First-principles data

The Zr self-interstitial in zirconium(IV) nitride [#62] (in equilibrium with the phases into which the crystal would decompose) was studied in r2SCAN with HSE06 band edges, where its energy of formation for net charge +2 with the electron chemical potential at the VBM equals 2.82 eV.
Within r2SCAN with HSE06 band edges, interstitial H in ordered BeTe0.5Se0.5 [#122] (in the growth that favours it most) is found to have an energy of formation for net charge +1 with the electron chemical potential at the VBM of 1.28 eV and an energy of formation for net charge -1 with the electron chemical potential at the VBM of 3.50 eV.
Er at the Mo position in 2H-molybdenum disulfide [#194] (in the growth that favours it most) was studied in r2SCAN+rVV10 with HSE06 band edges (remark: further charges may be stable), where its energy of formation for net charge +1 with the electron chemical potential at the VBM equals 4.40 eV, its energy of formation for net charge 0 with the electron chemical potential at the VBM equals 3.74 eV and its energy of formation for net charge -1 with the electron chemical potential at the VBM equals 3.89 eV.
Within r2SCAN+rVV10 with HSE06 band edges, F at the Te position in Cu2HgSiTe3S [#8] (site 2a at 0.64 0 0.19, in the growth that favours it most) (remark: further charges may be stable) is found to have an energy of formation for net charge +1 with the electron chemical potential at the VBM of 0.97 eV and an energy of formation for net charge -1 with the electron chemical potential at the VBM of 1.91 eV.